First-principles data

CoCrCl6 (C2); r2SCAN+U+rVV10; electron effective mass: 5.40 m_e
TiRh4Al5 intermetallic (P4/mmm, no. 123); r2SCAN; field gradient Vzz (Ti): 3.52 ×10²¹ V/m²; field gradient's asymmetry (Ti): 0.00; quadrupole coupling size (Ti): 21.1 MHz; highest NQR line (Ti): 4.51 MHz
nickel molybdenum oxide NiMoO4 (Cmcm, no. 63), temp. 300 K; r2SCAN+U; lattice thermal conductivity: 9.6 W/(m K); isotopically pure lattice thermal conductivity: 9.8 W/(m K); lattice thermal conductivity in 100 nm grains: 6.1 W/(m K); lattice thermal diffusivity: 4.0 mm²/s; isochoric heat capacity: 2.43 MJ/(m³ K); heat capacity weighted anharmonic linewidth percent of frequency: 1.6
AuI (P42/ncm); r2SCAN with spin–orbit coupling; undoped Seebeck coefficient with scattering by density of states (900 K): 615 μV/K
largely disordered AlMg in contact with a-ZrO2, with 4.5 interfacial O atoms per nm²; r2SCAN with HSE06 band edges (remark: a learned potential made the glass; doubtful); hole barrier: 4.391 eV
Nb2BP (P63/mmc, no. 194); r2SCAN (remark: metallic, and in good metals electrons carry most of the heat); electronic thermal conductivity by Wiedemann Franz at 300 K: 32 W/(m K); bulk over shear modulus: 1.48; longitudinal sound speed: 7.79 km/s; transverse sound speed: 4.65 km/s; mean sound speed: 5.14 km/s; Debye temperature: 633 K; minimum lattice thermal conductivity: 1.6 W/(m K)
Ti2Rh2SbAs (Pm, no. 6); r2SCAN; bulk over shear modulus: 2.64; longitudinal sound speed: 5.61 km/s; transverse sound speed: 2.81 km/s; mean sound speed: 3.16 km/s; Debye temperature: 359 K; minimum lattice thermal conductivity: 0.91 W/(m K)
titanium vanadium indium carbide TiVInC (P-6m2, no. 187); BLYP; density of states within about 0.2 eV of the Fermi level: 0.618 states/eV per atom
La2YB10O19 (C2, no. 5), (110)-oriented surface, terminated by B over 3 O; r2SCAN; work function: 3.1 eV
indium telluride In3Te4 (P-43m, no. 215); r2SCAN+rVV10; calculated band gap: 0.0 eV
SO2 (Aea2, no. 41); r2SCAN+rVV10; mean phonon frequency (S): 386 cm-1; mean phonon frequency (O): 410 cm-1
Na3InI2Cl4 (P-1, no. 2), +1% (001) biaxial strain; PET-OMAD-S+D3(BJ) (machine-learned potential); energy relative to the unstrained cell: 0.446 meV/atom; mean in-plane stress, positive in tension: 0.282 GPa